First-principles data

Compound, Space group, Functional, Remark, Magnetic moment per formula unit [μB]
Cu8Ti15TaO40, P1, HSE, the magnetic order is undecided, 5.00